C10H24BrN2NaO5 (C2) by r2SCAN and r2SCAN+rVV10 -> low-frequency dielectric constant 4.0
InTeBr (P2_1/c), at 300 K by r2SCAN+rVV10 -> median phonon group velocity (heat-carrying modes, κ_max direction) 0.92 km/s, median relaxation time τ of the heat carriers in the direction of maximum thermal conductivity 9.2 ps
Mg6CdZnO8 (P4/mmm) by DFT (r2SCAN) -> mean Bader atomic volume of magnesium 4.7 Å³, mean Bader atomic volume of cadmium 12.1 Å³, mean Bader atomic volume of zinc 8.4 Å³, mean Bader atomic volume of oxygen 13.9 Å³
MgZn2-type DyRe2 by DFT (r2SCAN) -> B0 217 GPa
Rb2AuSb (Cmcm), Mössbauer hyperfine parameters of 121Sb by r2SCAN+rVV10 -> Sb Mössbauer isomer shift with respect to InSb 1.01 mm/s, signed quadrupole coupling constant (QCC) of Sb 6.15 mm/s, Vzz(Sb) -14.0 ×10²¹ V/m², asymmetry parameter η of the Sb EFG tensor 0.04
Zr2TaC3 (Pnma) by DFT (r2SCAN) -> wavelength at the reflectance minimum 720 nm, reflectance at the dip 26 %
Zr6AuIn (Pm-3) by PBEsol+SOC -> electron–phonon coupling constant λ 0.40, proportion of the total e-ph coupling strength λ carried by the three lowest-lying branches 13 %, superconducting transition temperature 0.31 K, anisotropic superconducting transition temperature 0.32 K, McMillan superconducting critical temperature 0.35 K, Tc (Allen-Dynes) 0.36 K
LaZnSi (P-6m2) by DFT (PBEsol) (remark: without LO-TO splitting) -> highest-frequency Γ mode without LO–TO splitting 326 cm^-1